Calculated properties

tetragonal SrFe2PbO6 [P4/mmm, tetragonal]
functional: LDA
cell volume (10 atoms): 106.8 Å³

tetragonal Ti3TaCN3 [P4/mmm, tetragonal]
functional: mBEEF
cell volume: 78.86 Å³
number of formula units Z: 1

monoclinic GaAlO3 [Cm, monoclinic]
functional: PBE
cell volume (Z = 4): 206.1 Å³

triclinic Ag2CuPO4 [P1, triclinic]
functional: r²SCAN
cell volume: 101.8 Å³
number of atoms in the cell: 8

cubic MnPtNi6 [Fm-3m, cubic]
functional: PET-OMat-S (machine-learned potential)
cell volume (32 atoms): 375.8 Å³

tetragonal In2Al [I4/mcm, tetragonal]
functional: HSEsol
cell volume (12 atoms): 275.1 Å³

tetragonal RuRh2CoAl4 [P4mm, tetragonal]
functional: PBEsol
cell volume: 101.6 Å³
number of formula units Z: 1

monoclinic Sc7C5 [C2/m, monoclinic]
functional: r²SCAN
cell volume (24 atoms): 340.6 Å³
volume per atom: 14.19 Å³

monoclinic MgCdGe2N4 [P21, monoclinic]
functional: HSE06+D3
cell volume: 193.3 Å³
number of formula units Z: 2

tetragonal TiNbSi2 [P4/mmm, tetragonal]
functional: LDA
cell volume (4 atoms): 63.93 Å³
volume per atom: 15.98 Å³

monoclinic Mg4TaVAs6 [Cm, monoclinic]
functional: PBEsol
cell volume: 608.9 Å³
number of atoms in the cell: 24

trigonal Ta2Ru [P-3m1, trigonal]
functional: HSE06
cell volume (Z = 2): 97.45 Å³

monoclinic SnP [C2/m, monoclinic]
functional: SCAN+rVV10
cell volume (24 atoms): 613.5 Å³
volume per atom: 25.56 Å³

rhombohedral NiAl4 [R-3m, rhombohedral]
functional: EAM (force field)
cell volume (hexagonal axes, 15 atoms): 234.3 Å³

tetragonal ZnCdCu2F8 [I422, tetragonal]
functional: PBE
cell volume: 288.5 Å³
number of atoms in the cell: 24

AgZnAlSe3 [P1]
functional: r²SCAN
cell volume (Z = 1): 144.1 Å³

cubic LiMnF3 [Pm-3m, cubic]
functional: PBEsol
cell volume: 68.35 Å³
number of formula units Z: 1

tetragonal Li3VO4 [I-42m, tetragonal]
functional: GAM
cell volume (Z = 2): 177.9 Å³

monoclinic Cu3In2GaSe6 [C2, monoclinic]
functional: r²SCAN+rVV10
cell volume (Z = 4): 1117 Å³
volume per atom: 23.28 Å³

trigonal MgCd2S3 [P3m1, trigonal]
functional: PBEsol+D3
cell volume (Z = 1): 142.0 Å³

Ba7SrPd3 [Cm]
functional: r²SCAN+rVV10
cell volume (Z = 2): 1055 Å³
volume per atom: 47.96 Å³

tetragonal HfZr3O8 [I-42m, tetragonal]
functional: r²SCAN+rVV10
cell volume: 267.5 Å³
number of formula units Z: 2

orthorhombic MgZn2O3 [Cmc21, orthorhombic]
functional: r²SCAN+rVV10
cell volume (Z = 4): 281.0 Å³
volume per atom: 11.71 Å³

KTaO3 [Fd-3m]
functional: r²SCAN
cell volume: 1184 Å³
number of atoms in the cell: 80
volume per atom: 14.80 Å³

monoclinic NbCrP8 [C2, monoclinic]
functional: PBEsol
cell volume: 315.9 Å³
number of atoms in the cell: 20
volume per atom: 15.80 Å³

tetragonal MoCu3Al2 [P4/mmm, tetragonal]
functional: BEEF-vdW
cell volume (Z = 1): 81.17 Å³
volume per atom: 13.53 Å³

CuAu-type CuGaSe2
functional: PET-OMAD-S+D3(BJ) (machine-learned potential)
cell volume: 83.12 Å³
number of atoms in the cell: 4

tetragonal LaOBr [P4/nmm, tetragonal]
functional: SevenNet-0 (machine-learned potential)
remark: doubtful: it relaxed to a cell whose proportions differ from the given one's by over 8%
cell volume: 140.5 Å³
number of formula units Z: 2

trigonal TiCr2SiC4 [P3m1, trigonal]
functional: TPSS
cell volume (8 atoms): 87.65 Å³
volume per atom: 10.96 Å³

Au3Cu [Cmmm]
functional: optB88-vdW
cell volume (Z = 2): 133.2 Å³

α-As
functional: revPBE
remark: it relaxed far from the starting structure
cell volume (hexagonal axes): 277.9 Å³
number of atoms in the cell: 6
volume per atom: 46.32 Å³

TiSBr [F-43m]
functional: r²SCAN+rVV10
cell volume: 1044 Å³
number of formula units Z: 16
volume per atom: 21.74 Å³